First-principles data

r²SCAN run on orthorhombic AlSi3Y2 (No. 69) finished: enthalpy of formation = -0.6 eV per atom
r2SCAN+rVV10 run on wurtzite indium mononitride (No. 186), Mn substituting for In, 1 out of 18 finished: substitution energy = 0.3 eV